{"compound": "bixbyite indium sesquioxide", "system": "H interstitial migration, q=+1", "method": "RPA+ on HSE06's orbitals", "remark": "this method missed its lab check", "3D migration barrier [eV]": 0.88}
{"compound": "Si", "space_group": "Fd-3m", "system": "Ge migration by the interstitial mechanism, diamond-cubic, charge +2", "method": "HSE06 hybrid DFT", "remark": "In r2SCAN, at the highest saddle, a mostly empty level lies below the host's valence edge, so the defect may not quite hold this charge there", "3D migration barrier [eV]": 1.39}
{"compound": "tetragonal strontium titanium oxide", "system": "Co interstitial migration, q=+3, unpaired electrons: 2", "method": "RPA+ on HSE06's orbitals", "remark": "If the spin changes on the way, to 4 unpaired electrons, the barrier in HSE06 could be as low as 1.76 eV; this method missed its lab check", "3D migration barrier [eV]": 1.94}
{"compound": "monoclinic zirconium oxide", "space_group": "P21/c", "system": "Ag interstitial migration, q=+1", "method": "HSE06 hybrid DFT", "3D migration barrier [eV]": 2.23}
{"compound": "ordered zincblende In0.5Ga0.5As", "system": "Be interstitial migration, q=+2", "method": "CCSD(T) embedded in RPA+", "remark": "The program warned of gap_may_close; The region's orbitals weren't clearly set apart from the rest in both structures, so the two regions may not be alike", "migration barrier in the (0 0 1) plane [eV]": 0.95}
{"compound": "gallium mononitride", "system": "Ta interstitial migration, q=+2, unpaired electrons: 1", "method": "r2SCAN meta-GGA", "migration barrier in the (0 0 1) plane [eV]": 1.19, "3D migration energy Em (upper bound) [eV]": 1.56}
{"compound": "orthorhombic disilicon dinitride oxide", "system": "Fe interstitial migration, q=+2, unpaired electrons: 4", "method": "HSE06 hybrid DFT", "remark": "this method missed its lab check", "diffusion barrier along [0 0 1] [eV]": 0.60}
{"compound": "gallium monophosphide", "system": "Si interstitial migration, q=+2", "method": "RPA+ on HSE06's orbitals", "3D migration barrier [eV]": 0.88}
{"compound": "rutile tin(IV) oxide", "space_group": "P42/mnm", "system": "H interstitial migration, q=+1", "method": "HSE06 hybrid DFT", "migration energy barrier along the [0 0 1] direction [eV]": 0.79}
{"compound": "cadmium(II) telluride", "system": "Ru interstitial migration, q=0, unpaired electrons: 2", "method": "r2SCAN meta-GGA", "remark": "The search reached its limit of time before it had tried every likely hop, so a lower path is likelier than usual", "3D migration barrier [eV]": 0.33}
{"compound": "aluminium arsenide", "system": "P interstitial migration, q=-1", "method": "r2SCAN meta-GGA", "3D migration barrier [eV]": 1.02}
{"compound": "gallium monoarsenide", "system": "vacancy-assisted diffusion of substitutional S on As sites, q=-2", "method": "HSE06 hybrid DFT", "3D migration barrier [eV]": 3.06}